Computed values

compound & symmetry & theory & mean interband ε2 from 800 to 2500 nm \\
\hline
TaZrP & Pnma & DFT-r2SCAN & 37 \\
Pt$_{4}$PdB & C2/c & DFT-r2SCAN & 52 \\
Sn$_{4}$PdIr & P4/mmm & DFT-r2SCAN & 26 \\
Ir$_{9}$La$_{2}$Ca & R$\bar{3}$m & DFT-r2SCAN & 52 \\
Al$_{4}$Au$_{4}$Y$_{3}$ & Immm & DFT-r2SCAN & 28 \\
Ag$_{2}$Pd$_{5}$Hf & I4/mmm & DFT-r2SCAN & 41 \\
PdIrAs & P4/nmm & DFT-r2SCAN & 17 \\
GaSnSe & R-3m & r2SCAN+rVV10 & 5.3 \\
NiScB$_{4}$ & Pbam & DFT-r2SCAN & 30 \\
Rh$_{2}$InTe$_{3}$ & P$\bar{3}$m1 & DFT-r2SCAN & 34 \\
Y2Pd6B & R-3m & DFT-r2SCAN & 33 \\
Cu$_{2}$VNbSi$_{4}$ & P4mm & DFT-r2SCAN & 23 \\
GaCu$_{4}$Y$_{2}$Ge$_{3}$ & P$\bar{4}$m2 & DFT-r2SCAN & 26 \\
VFe8 & I4/mmm & DFT-r2SCAN & 32 \\
Pd6AuZn2 & P42/mnm & DFT-r2SCAN & 50 \\
Rh$_{3}$Se$_{8}$ & R$\bar{3}$ & DFT-r2SCAN & 6.3 \\